First-principles data

According to r²SCAN, Y4RuIr3 (space group I4/mmm) has a formation energy relative to the convex hull of 20 meV/atom, a cohesive energy of the solid of 6.26 eV/atom, a Fermi-level density of states of 0.38 per eV per atom, a Sommerfeld constant without mass enhancement of 7.04 mJ/(mol K²), a D_calc of 10.83 g/cc and an E_form (SOC) of -0.725 eV/atom.

According to r2SCAN+rVV10, CdZn3Te4 (space group P-43m) has a 50 K vibrational entropy of 60.8 J/(mol K), a 100 K vibrational entropy of 145.6 J/(mol K), a 200 K vibrational entropy of 264.0 J/(mol K), a 298 K vibrational entropy of 340.0 J/(mol K), a 600 K vibrational entropy of 476.8 J/(mol K) and a 1000 K vibrational entropy of 578.4 J/(mol K).

At the r²SCAN level, Nb2NiP (space group #11) shows a formation energy relative to the convex hull of 0.0 meV/atom, a cohesive energy of the solid of 6.02 eV/atom, a Fermi-level density of states of 0.53 per eV per atom, a Sommerfeld constant without mass enhancement of 5.00 mJ/(mol K²) and a D_calc of 7.91 g/cc.

According to a learned potential, harmonic, at constant volume, without any electrons' part, on a structure that the potential relaxed and DFT didn't, CaZn12 (space group #139) has a harmonic phonon heat capacity at 298 K calculated with a machine-learned potential of 312 J/(mol K).

According to PET-MAD, harmonic, at constant volume, on a structure that the potential relaxed and DFT didn't, ZnSn2Sb2 (space group #5) has a harmonic phonon heat capacity at 298 K calculated with a machine-learned potential of 120.0 J/(mol K).

According to r²SCAN, Mg2Ag2Ga3 (space group #12) has a formation energy relative to the convex hull of 60 meV/atom, a cohesive energy of the solid of 2.60 eV/atom, a Fermi-level density of states of 0.26 per eV per atom, a Sommerfeld constant without mass enhancement of 4.34 mJ/(mol K²) and a D_calc of 6.10 g/cc.

At the PBEsol+DMFT level, WPd2Pt (space group #139) shows an electronic specific heat coefficient C_el/T of 5.536 mJ/(mol K²).

At the PBEsol+DMFT level, LiCoN (space group #31) shows an electronic specific heat coefficient C_el/T of 5.775 mJ/(mol K²).

At the r²SCAN level, V5Ge (space group Cmmm) shows a formation energy relative to the convex hull of 91 meV/atom, a cohesive energy of the solid of 4.71 eV/atom, a Fermi-level density of states of 0.87 per eV per atom, a Sommerfeld constant without mass enhancement of 12.24 mJ/(mol K²) and a D_calc of 6.77 g/cc.

According to r2SCAN, harmonic, at constant volume, Sc6Te3Se2 (space group #12) has a harmonic phonon specific heat C_ph at 298 K using the r2SCAN functional of 261 J/(mol K).

At the PBEsol level, AgCu2Al (space group P-6m2) shows a lowest Γ-point phonon frequency excluding acoustic modes (imaginary reported as negative) of 73.56 cm^-1, a mean linear thermal expansivity at 300 K of 16.41 10⁻⁶/K, an α_⊥c(300 K) of 16.99 10⁻⁶/K, a linear expansion coefficient α_∥c at 300 K of 15.23 10⁻⁶/K, a Grüneisen coefficient at a temperature of 300 K of 2.264 and a heat capacity C_p at 300 K of 97.28 J/(mol K).

At the PBEsol+DMFT level, Y2Mo2O7 (space group Fd-3m) (+1% biaxial strain in the (001) plane) shows an electronic specific heat coefficient C_el/T of 134.9 mJ/(mol K²).

According to r²SCAN, Ni9Ga2Ge (space group #123) has a formation energy relative to the convex hull of 0.0 meV/atom, a cohesive energy of the solid of 4.55 eV/atom, a Fermi-level density of states of 0.55 per eV per atom, a Sommerfeld constant without mass enhancement of 15.7 mJ/(mol K²) and a D_calc of 9.26 g/cc.

According to r²SCAN, Mg2ZrPd (space group #216) has a formation energy relative to the convex hull of 60 meV/atom, a cohesive energy of the solid of 3.64 eV/atom, a Fermi-level density of states of 0.16 per eV per atom, a Sommerfeld constant without mass enhancement of 1.52 mJ/(mol K²) and a D_calc of 5.53 g/cc.

According to r²SCAN, Sr2Pt3CuZn4 (space group #115) has a formation energy relative to the convex hull of 25 meV/atom, a cohesive energy of the solid of 3.66 eV/atom, a Fermi-level density of states of 0.35 per eV per atom, a Sommerfeld constant without mass enhancement of 8.2 mJ/(mol K²), a D_calc of 9.35 g/cc and an E_form (SOC) of -0.595 eV/atom.

At the r²SCAN level, Y3NiPt2 (space group P21/m) shows a formation energy relative to the convex hull of 0.0 meV/atom, a cohesive energy of the solid of 5.76 eV/atom, a Fermi-level density of states of 0.63 per eV per atom, a Sommerfeld constant without mass enhancement of 9.00 mJ/(mol K²), a D_calc of 9.21 g/cc and an E_form (SOC) of -1.008 eV/atom.